Experimentally, unstrained Li3Sb (β, Fm-3m) has a band gap of 1.25 eV. At the DFT (PBEsol) level, Li3Sb (space group Fm-3m) (+1.6% uniaxial strain along [110]) shows a calculated E_g of 0.61 eV.
At the an optimally tuned hybrid (PBE-based, with a spin-orbit correction) level, rhombohedral ZnIn2S4 (space group R3m) shows an excess of the minimum direct energy gap over E_g as predicted by the optimally tuned hybrid of 0.00 eV.
According to strained cells' levels (r²SCAN, without spin-orbit coupling), trigonal MgLi₂S₂ (space group P-3m1) (temperature: 300, bands: hse06, carriers: holes, doping: 19) has a hole deformation potential of 3.0 eV.
At the DFT (PBE) level, tetragonal ordered In₀.₇₅Al₀.₂₅Sb (space group P-4m2) shows a cell volume per atom of 34.6 Å3/atom.
According to r²SCAN, of the electrons alone, Tl3InCl4 (space group Pmm2) has a birefringence of 0.178 and a refractive index (RI) of 2.259.
According to SevenNet-l3i5 (machine-learned potential), TiMo3 (space group P2/m) (remark: without LO-TO splitting) has a highest optical phonon frequency at Γ of 219 cm⁻¹.
According to r2SCAN meta-GGA, tetragonal MgTm₂Ge₂ (space group P4/mbm) has a formation enthalpy of -0.85 eV atom⁻¹.
According to HSE06 hybrid DFT, monoclinic SbB₃O₆ (space group C2) has a calculated E_g of 5.25 eV.
At the r2SCAN meta-GGA level, cubic CmH₂ (space group Fm-3m) shows a density of 10.80 g cm⁻³, a cohesive energy of 3.46 eV atom⁻¹ and a total DOS at the Fermi energy of 0.213 per eV per atom.
In the lab, WAg2O4 (high-temperature, Pnn2) shows a density of 7.88 g/cm³. At the r2SCAN meta-GGA level, cubic WAg₂O₄ shows a density of 7.55 g cm⁻³, an energy relative to competing phases of 16 meV atom⁻¹ and a cohesive energy of 4.98 eV atom⁻¹.
According to r²SCAN+rVV10, RhTe2 (space group Pnnm) has a magnetization M of 0.00 μ_B/atom.
At the r2SCAN meta-GGA level, hexagonal In₃Ni₂CoTh₃ (space group P-62m) (non-spin-polarized) shows a bulk modulus K of 104 GPa.
According to r2SCAN meta-GGA, orthorhombic In₃Ho₅ (space group Pbam) (non-spin-polarized) has a density of 8.74 g cm⁻³ and a total DOS at the Fermi energy of 0.689 per eV per atom.
At the AM05 level, vacancy-ordered double perovskite Cs2SnCl6 (space group Fm-3m) (+1% biaxial strain in the (001) plane, other dimensions held) (remark: doubtful) shows an orientationally averaged effective hole mass (harmonic average) of 2.229 m0.
At the WC level, rhombohedral LuY₂B₆ (space group R-3m) shows a D(E) averaged from about 0.4 eV below to about 0.4 eV above E_F of 0.315 states/eV per atom.
At the r²SCAN+rVV10 level, rhombohedral BiBa₂I (space group R-3m) shows a magnetization M of 0.00 μ_B/atom.
At the HSEsol level, orthorhombic ZrCu₂BaSe₄ (space group Pma2) shows a cell volume per atom of 27.4 Å3/atom.
According to MACE-MPA-0 (machine-learned potential), orthorhombic Cu₇Pd (space group Pmmm) has a shear modulus (VRH average) of 50.68 GPa, a VRH Young's modulus of 135.4 GPa and a Poisson's ratio (Hill) of 0.336.
At the DFT (PBEsol) level, Ga2InN3 (space group I-4m2) shows a minimum optical phonon frequency ω_min at the Γ point (imaginary modes negative) of 121.5 cm⁻¹, an isotropic average of the lattice thermal conductivity tensor at 300 K of 82.45 W/m·K, a κ_L perpendicular to c at 300 K of 95.89 W/m·K and an isotropic average of the lattice thermal conductivity tensor at 300 K in the absence of isotopic disorder of 91.48 W/m·K.
According to r2SCAN meta-GGA, orthorhombic MnReSc (space group Imma) has a formation enthalpy of -0.24 eV atom⁻¹.
According to DFT (PBE), rhombohedral Bi₃LaBa₃ (space group R3c) (non-spin-polarized) has a cell volume per atom of 41.4 Å3/atom.
According to HSE06 with spin-orbit coupling, monoclinic ordered SnTe₀.₂₅Se₀.₇₅ (space group Pm) has a minimum direct gap minus fundamental gap from HSE06 with spin-orbit coupling of 0.31 eV and a HSE06 energy gap without minus with spin-orbit interaction of 0.12 eV.
At the a learned potential, quasi-harmonic to first order, on a structure that the potential relaxed and DFT didn't level, tetragonal Ir₂CaSiP (space group I4mm) shows a MLIP-predicted CLTE at T = 300 K, averaged over the three axes of 8.2 10⁻⁶/K, a linear thermal expansivity α averaged over 300–1000 K with a machine-learned force field of 8.9 10⁻⁶/K, a Grüneisen parameter γ at 300 K (MLIP) of 1.74, a thermal pressure coefficient at 300 K from a machine-learning potential of 4.01 MPa/K, an axial thermal expansivity along a at T = 300 K using a machine-learned force field of 6.4 10⁻⁶/K and an α_b (300 K, MLIP) of 6.4 10⁻⁶/K.
At the r2SCAN meta-GGA level, cubic MnNi₂Si (space group Fm-3m) shows a maximum atomic magnetic moment μ_max of 3.58 μ_B, a magnetisation μ_0M of 1.10 T, an absolute spin polarisation at the Fermi level of 23 % and a ferromagnetic stabilization energy relative to the lowest competing magnetic order of 72 meV per magnetic atom.